Computed values

r²SCAN+rVV10 gives AgTe3 (Im-3m) (remark: without LO-TO splitting) an ω_max(Γ) of 127 1/cm.
r²SCAN gives Th3P2N2 (R-3m) a shear modulus of 54 GPa and a Young's modulus E of 139 GPa.
r²SCAN predicts that Ba2NdAlO5 (P2_1) (remark: 4f levels left out) has a computed energy gap of the non-polar reference of 4.27 eV.
r²SCAN+D3(BJ) gives Sn3P4 (P-43m) a computed direct band gap of 1.141 eV.
r²SCAN+rVV10 predicts that Rb2ScGaBr6 (R-3) has an average Bader volume of Rb of 30.7 Å^3, an average Bader volume of Sc of 10.3 Å^3, an average Bader volume of Ga of 22.1 Å^3 and an average Bader volume of Br of 40.2 Å^3.
HSE06 gives an O atom occupying a F lattice site in BaRhF6 (R-3m) (O doping level: 8.33%) a net μ_spin per cell of 3 μ_B and a highest spin moment of any atom of 0.894 μ_B.
r²SCAN gives Mn migration by the interstitial mechanism in HfO2 (polar orthorhombic, charge +3, unpaired electrons: 4) (remark: r2SCAN's barrier changed by +0.44 eV from the smaller supercell to the larger, so it may not be converged in the cell's size; this method missed its lab check) an activation energy for migration along [0 0 1] of 2.31 eV.
HSE06 gives BaPH (R3m) a computed minimum direct band gap of 1.97 eV and a computed band gap with SOC of 1.47 eV.
MEAM (force field) predicts that Mn3Ni5 (Cmmm) (under uniaxial strain of +2% in the [010] direction) (remark: doubtful: it relaxed to a cell whose proportions differ from the given one's by over 8%) has an energy relative to the unstrained structure of 1.717 meV per atom and a σ_uniaxial (tensile > 0) of 2.457 GPa.
MACE-MPA-0 (machine-learned potential) gives Cr2Rh3 (I4/mmm) a Voigt–Reuss–Hill shear modulus of 117.9 GPa, a Young's modulus E in the Hill approximation of 295.1 GPa, a stiffness matrix element C11 of 369.2 GPa, a stiffness matrix element C12 of 62.82 GPa, a stiffness matrix element C13 of 145.7 GPa and a stiffness matrix element C33 of 336.3 GPa.
r²SCAN with HSE06's shift gives Te59Si41 glass (remark: a learned potential made the glass; this method failed a lab check: Tauc gap, between like materials) a computed Tauc optical gap of 1.181 eV.
r²SCAN+rVV10 gives hexagonal PbI2(0001) [4H polytype] with a TiSi2(001) [Fddd] overlayer (remark: this method failed a lab check: work of separation) a work of separation (WoS) of 0.56 J m-2.
vdW-DF3-opt2 gives Cs2Hg6S7 (P42nm) a computed minimum direct band gap of 0.63 eV. In experiments on it, the band gap is 1.63 eV (tetragonal).
MACE-MPA-0 (machine-learned potential) gives Mn2Cr3AlSe8 (R-3m) a B0 of 68 GPa.
r²SCAN gives YMnRhSi2 (I-4m2) a computed VBM–CBM gap of 0.00 eV.
HSE06 predicts that AgCdAlF6 (P-31c) has a computed minimum direct band gap of 4.07 eV and a computed band gap with SOC of 3.98 eV.